PdRh3 [P-6m2, #187]
functional: PET-OMat-S (machine-learned potential)
unit cell volume: 57.61 Å³
number of atoms in the cell: 4

TeZn [F-43m, #216]
functional: r2SCAN
unit cell volume: 228.5 Å³
number of atoms in the cell: 8

hexagonal Br3La
functional: PBE+D3(BJ)
unit cell volume (Z = 2): 245.0 Å³

AsFe5Sb3 [Imm2, #44]
functional: r2SCAN
unit cell volume: 301.0 Å³
number of formula units Z: 2
volume per atom: 16.72 Å³

Ga3GeIrScSnY2 [Pm, #6]
functional: r2SCAN+SOC
unit cell volume: 179.3 Å³
number of atoms in the cell: 9

Mg2AlO4 [I4/mmm]
functional: r2SCAN
unit cell volume: 137.4 Å³
number of formula units Z: 2

AuCrTe4 [P2/m, #10]
functional: PBEsol
remark: not the ground state
unit cell volume: 156.7 Å³
number of formula units Z: 1

Al2InRh5Y2 [P4/mbm, #127]
functional: r2SCAN
unit cell volume (Z = 2): 340.6 Å³

CaRu2Si4Y [Pm, #6]
functional: r2SCAN
unit cell volume: 142.7 Å³
number of formula units Z: 1
volume per atom: 17.84 Å³

Er2GdGe3Os [Cmcm, #63]
functional: PBE+U
unit cell volume: 584.4 Å³
number of formula units Z: 4

K2O6Pu3 [C2/m, #12]
functional: r2SCAN+U
unit cell volume (Z = 2): 415.8 Å³

TiAlC2 [P4/mmm]
functional: SevenNet-0 (machine-learned potential)
unit cell volume (Z = 1): 40.02 Å³
volume per atom: 10.01 Å³

CrO2 [I4/m, #87]
functional: PBE
unit cell volume (Z = 8): 283.2 Å³

Ni3Ga2Sb4 [P-3m1]
functional: r2SCAN+rVV10
unit cell volume: 177.1 Å³
number of atoms in the cell: 9
volume per atom: 19.68 Å³

Au3CsO2 [P-3m1, #164]
functional: PET-MAD-S 1.6 (machine-learned potential)
remark: doubtful: it relaxed to a cell whose proportions differ from the given one's by over 8%
unit cell volume: 150.3 Å³
number of formula units Z: 1

Bi6SnTe10 [R-3m]
functional: r2SCAN+rVV10
unit cell volume (hexagonal axes): 1765 Å³
number of atoms in the cell: 51